Simulation summary

Calculations on a ruthenium interstitial in amorphous In₀.₁₄₂₉Ga₀.₁₄₂₉Zn₀.₁₄₂₉O₀.₅₇₁₄ (mean over sites) with hybrid DFT (HSE06) (remark: this method missed its lab check; a learned potential made the glass) yield a +2 → +3 charge transition level above the valence band top, atoms fixed in the relaxed structure of charge state +2 of 0.89 eV, a vertical trap depth below the conduction band edge for q = +2 → +3 of 1.80 eV, a +1 → +2 charge transition level above the valence band top, atoms fixed in the relaxed structure of charge state +1 of 1.45 eV and a vertical trap depth below the conduction band edge for q = +1 → +2 of 1.30 eV.